Simulation summary

Ru2HfAl (P4/mmm) was studied in DFT-r2SCAN, where its permittivity at 633 nm (ε1) equals 13 and its permittivity at 633 nm (ε2) equals 12. PaCr2B6 (Immm) was studied in DFT-r2SCAN, where its permittivity at 633 nm (ε1) equals -0.48 and its permittivity at 633 nm (ε2) equals 24.